We ran r²SCAN shifted to the HSE06 gap on B-type yttrium(III) oxide and found that its direct absorption edge (α = 1 μm⁻¹) is 5.96 eV, its theoretical absorption threshold measured from the band-gap energy is 0.35 eV, its direct absorption edge (α = 10 μm⁻¹) is 6.50 eV, its α_dir(589 nm) is 0.00 per μm and its photovoltaic efficiency limit of a 0.5 μm film from direct optical transitions is 0.0 %.